First-principles data

Q: What does r2SCAN meta-GGA give for SrGeTeO6 in P-31c?
A: The electron density of states mass is 0.49 m_e, the effective density of conduction states at 300 K is 8.6e+18 per cm³, the distance to the next conduction band is 0.55 eV, the hole mass is 7.0 m_e, the hole density of states mass is 18 m_e and the effective density of valence states at 300 K is 1.9e+21 per cm³.

Q: What does r²SCAN+rVV10 give for C12H28N2O4Pd in P-1?
A: The electron density of states mass is 15 m_e, the effective density of conduction states at 300 K is 1.5e+21 per cm³, the distance to the next conduction band is 1.50 eV, the hole mass is 38 m_e, the hole density of states mass is 18 m_e and the effective density of valence states at 300 K is 1.9e+21 per cm³.

Q: What does r2SCAN meta-GGA give for SrNi2S3 in P41212, No. 92?
A: The electron density of states mass is 5.4 m_e, the effective density of conduction states at 300 K is 3.1e+20 per cm³, the distance to the next conduction band is 0.00 eV, the hole mass is 1.8 m_e, the hole density of states mass is 1.8 m_e and the effective density of valence states at 300 K is 5.9e+19 per cm³.

Q: What does r2SCAN meta-GGA give for AuAl5S8 in F-43m, No. 216?
A: The electron density of states mass is 0.27 m_e, the effective density of conduction states at 300 K is 3.4e+18 per cm³, the distance to the next conduction band is 0.25 eV, the hole mass is 1.2 m_e, the hole density of states mass is 6.9 m_e and the effective density of valence states at 300 K is 4.5e+20 per cm³.

Q: What does r2SCAN meta-GGA give for CsSrRhF6 in Imma, No. 74?
A: The electron density of states mass is 3.1 m_e, the effective density of conduction states at 300 K is 1.4e+20 per cm³, the distance to the next conduction band is 1.21 eV, the hole density of states mass is 36 m_e, the effective density of valence states at 300 K is 5.5e+21 per cm³ and the distance to the next valence band is 0.00 eV.

Task: estimate the r²SCAN+U result for NaBa2CeF8 in I-4m2, No. 119.
Answer: electron density of states mass 39 m_e, effective density of conduction states at 300 K 6.1e+21 per cm³, distance to the next conduction band of its spin 0.00 eV, distance to the conduction bottom of the other spin 0.81 eV, hole density of states mass 29 m_e and effective density of valence states at 300 K 3.9e+21 per cm³

Q: What does r2SCAN meta-GGA give for Ba5Ho8Zn4O21 in I4/m, No. 87?
A: The electron density of states mass is 3.2 m_e, the effective density of conduction states at 300 K is 1.5e+20 per cm³, the distance to the next conduction band is 0.24 eV, the hole mass is 1.5 m_e, the hole density of states mass is 2.2 m_e and the effective density of valence states at 300 K is 8.1e+19 per cm³.

Task: estimate the r²SCAN+rVV10 result for C29H35NO6 in P1.
Answer: electron density of states mass 9.9 m_e, effective density of conduction states at 300 K 7.8e+20 per cm³, distance to the next conduction band 0.50 eV, hole density of states mass 16 m_e, effective density of valence states at 300 K 1.7e+21 per cm³ and distance to the next valence band 0.91 eV

Task: estimate the r2SCAN meta-GGA result for Mg3HfZr2N6 in C2/m.
Answer: electron density of states mass 0.90 m_e, effective density of conduction states at 300 K 2.1e+19 per cm³, distance to the next conduction band 1.05 eV, hole mass 0.90 m_e, hole density of states mass 2.3 m_e and effective density of valence states at 300 K 8.6e+19 per cm³

Q: What does r2SCAN meta-GGA give for Sm2(SeO3)3 in P-1, No. 2?
A: The electron density of states mass is 3.9 m_e, the effective density of conduction states at 300 K is 1.9e+20 per cm³, the distance to the next conduction band is 0.22 eV, the hole mass is 7.4 m_e, the hole density of states mass is 8.2 m_e and the effective density of valence states at 300 K is 5.9e+20 per cm³.

Q: What does r2SCAN meta-GGA give for LiTl2US4 in P2/m?
A: The electron density of states mass is 7.1 m_e, the effective density of conduction states at 300 K is 4.8e+20 per cm³, the distance to the next conduction band of its spin is 0.00 eV, the hole mass is 5.6 m_e, the hole density of states mass is 5.1 m_e and the effective density of valence states at 300 K is 2.9e+20 per cm³.

Q: What does r2SCAN meta-GGA give for HgAlIO6 in P-31c?
A: The electron density of states mass is 0.29 m_e, the effective density of conduction states at 300 K is 3.8e+18 per cm³, the distance to the next conduction band is 1.59 eV, the hole mass is 1.1 m_e, the hole density of states mass is 6.0 m_e and the effective density of valence states at 300 K is 3.7e+20 per cm³.

Task: estimate the r2SCAN meta-GGA result for MnCr2Se3S in Cm, No. 8.
Answer: electron density of states mass 1.6 m_e, effective density of conduction states at 300 K 5.2e+19 per cm³, distance to the next conduction band of its spin 0.40 eV, hole mass 1.3 m_e, hole density of states mass 2.3 m_e and effective density of valence states at 300 K 8.7e+19 per cm³

Q: What does r²SCAN+rVV10 give for C12H10Cl2N2S2 in P21/c, No. 14?
A: The electron density of states mass is 3.7 m_e, the effective density of conduction states at 300 K is 1.8e+20 per cm³, the distance to the next conduction band is 0.00 eV, the hole mass is 5.2 m_e, the hole density of states mass is 8.7 m_e and the effective density of valence states at 300 K is 6.4e+20 per cm³.

Q: What does r²SCAN+rVV10 give for YH2Cl in R-3m?
A: The electron density of states mass is 3.7 m_e, the effective density of conduction states at 300 K is 1.8e+20 per cm³, the distance to the next conduction band is 0.21 eV, the hole mass is 0.26 m_e, the hole density of states mass is 0.81 m_e and the effective density of valence states at 300 K is 1.8e+19 per cm³.

Q: What does r²SCAN+rVV10 give for K2Mn2C12O12·2H2O in P21/c?
A: The electron density of states mass is 12 m_e, the effective density of conduction states at 300 K is 1.1e+21 per cm³, the distance to the next conduction band of its spin is 0.00 eV, the hole density of states mass is 23 m_e, the effective density of valence states at 300 K is 2.8e+21 per cm³ and the distance to the next valence band of its spin is 0.00 eV.

Q: What does r²SCAN+rVV10 give for K6O2S in C2/m, No. 12?
A: The electron density of states mass is 0.45 m_e, the effective density of conduction states at 300 K is 7.5e+18 per cm³, the distance to the next conduction band is 1.67 eV, the hole mass is 9.5 m_e, the hole density of states mass is 16 m_e and the effective density of valence states at 300 K is 1.6e+21 per cm³.

Task: estimate the r²SCAN+rVV10 result for K2Mn3Te4 in Ibam, No. 72.
Answer: electron density of states mass 3.1 m_e, effective density of conduction states at 300 K 1.4e+20 per cm³, distance to the next conduction band of its spin 0.00 eV, hole mass 1.7 m_e, hole density of states mass 4.2 m_e and effective density of valence states at 300 K 2.2e+20 per cm³

Q: What does r²SCAN+rVV10 give for C13H13ClN2O3 in P21?
A: The electron density of states mass is 6.6 m_e, the effective density of conduction states at 300 K is 4.3e+20 per cm³, the distance to the next conduction band is 0.00 eV, the hole mass is 5.7 m_e, the hole density of states mass is 4.8 m_e and the effective density of valence states at 300 K is 2.6e+20 per cm³.

Q: What does r2SCAN meta-GGA give for Sr(HF2)2 in Fddd, No. 70?
A: The electron density of states mass is 0.57 m_e, the effective density of conduction states at 300 K is 1.1e+19 per cm³, the distance to the next conduction band is 2.03 eV, the hole mass is 9.5 m_e, the hole density of states mass is 8.6 m_e and the effective density of valence states at 300 K is 6.3e+20 per cm³.

Q: What does r2SCAN meta-GGA give for Cs2Gd4Cu4S9 in C2/m, No. 12?
A: The electron density of states mass is 1.6 m_e, the effective density of conduction states at 300 K is 4.9e+19 per cm³, the distance to the next conduction band of its spin is 0.59 eV, the hole mass is 1.7 m_e, the hole density of states mass is 1.8 m_e and the effective density of valence states at 300 K is 6.1e+19 per cm³.

Task: estimate the r²SCAN+rVV10 result for C12H8INO2 in Fdd2, No. 43.
Answer: electron density of states mass 6.5 m_e, effective density of conduction states at 300 K 4.2e+20 per cm³, distance to the next conduction band 0.00 eV, hole mass 1.3 m_e, hole density of states mass 4.1 m_e and effective density of valence states at 300 K 2.1e+20 per cm³

Task: estimate the r²SCAN+rVV10 result for RaPuCl6 in R-3.
Answer: electron density of states mass 8.6 m_e, effective density of conduction states at 300 K 6.3e+20 per cm³, distance to the next conduction band of its spin 0.32 eV, distance to the conduction bottom of the other spin 1.04 eV, hole mass 13 m_e and hole density of states mass 9.1 m_e

Task: estimate the r²SCAN+rVV10 result for C12H11FO4S in P-1, No. 2.
Answer: electron density of states mass 3.2 m_e, effective density of conduction states at 300 K 1.5e+20 per cm³, distance to the next conduction band 0.13 eV, hole mass 8.0 m_e, hole density of states mass 8.6 m_e and effective density of valence states at 300 K 6.3e+20 per cm³

Task: estimate the r2SCAN meta-GGA result for Ba4Sn3O10 in Cmce, No. 64.
Answer: electron density of states mass 0.40 m_e, effective density of conduction states at 300 K 6.4e+18 per cm³, distance to the next conduction band 0.76 eV, hole mass 4.7 m_e, hole density of states mass 7.9 m_e and effective density of valence states at 300 K 5.6e+20 per cm³

Q: What does r2SCAN meta-GGA give for Ag3In(IO3)6 in P-1, No. 2?
A: The electron density of states mass is 1.8 m_e, the effective density of conduction states at 300 K is 5.9e+19 per cm³, the distance to the next conduction band is 0.15 eV, the hole density of states mass is 14 m_e, the effective density of valence states at 300 K is 1.3e+21 per cm³ and the distance to the next valence band is 0.01 eV.

Task: estimate the r²SCAN+rVV10 result for (H5O2)(BF4) in P21/c.
Answer: electron density of states mass 0.60 m_e, effective density of conduction states at 300 K 1.2e+19 per cm³, distance to the next conduction band 1.43 eV, hole mass 16 m_e, hole density of states mass 11 m_e and effective density of valence states at 300 K 8.9e+20 per cm³

Task: estimate the r²SCAN+rVV10 result for TlAgTeBr6 in P312, No. 149.
Answer: electron density of states mass 4.1 m_e, effective density of conduction states at 300 K 2.1e+20 per cm³, distance to the next conduction band 0.00 eV, hole mass 1.5 m_e, hole density of states mass 2.4 m_e and effective density of valence states at 300 K 9.3e+19 per cm³

Q: What does r2SCAN meta-GGA give for KHC4O4Cl2 in P1, No. 1?
A: The electron density of states mass is 5.8 m_e, the effective density of conduction states at 300 K is 3.5e+20 per cm³, the distance to the next conduction band is 0.13 eV, the hole mass is 4.5 m_e, the hole density of states mass is 6.1 m_e and the effective density of valence states at 300 K is 3.7e+20 per cm³.

Task: estimate the r²SCAN+U result for CsKWF6 in P-31c, No. 163.
Answer: electron density of states mass 12 m_e, effective density of conduction states at 300 K 9.9e+20 per cm³, distance to the next conduction band of its spin 0.00 eV, distance to the conduction bottom of the other spin 0.95 eV, hole density of states mass 24 m_e and effective density of valence states at 300 K 2.9e+21 per cm³

Q: What does r2SCAN meta-GGA give for Ba4MgTa10O30 in Imm2, No. 44?
A: The electron density of states mass is 1.7 m_e, the effective density of conduction states at 300 K is 5.8e+19 per cm³, the distance to the next conduction band is 0.28 eV, the hole mass is 2.6 m_e, the hole density of states mass is 4.0 m_e and the effective density of valence states at 300 K is 2e+20 per cm³.

Q: What does r2SCAN meta-GGA give for GaTaF6 in Fm-3m?
A: The electron density of states mass is 14 m_e, the effective density of conduction states at 300 K is 1.3e+21 per cm³, the distance to the next conduction band is 0.00 eV, the hole mass is 1.2 m_e, the hole density of states mass is 2.8 m_e and the effective density of valence states at 300 K is 1.2e+20 per cm³.